First-principles data

When TiCo3 (I4/mmm, No. 139) is calculated with PBEsol+DMFT, the electronic heat capacity coefficient γ is 26.136 mJ/(mol K²).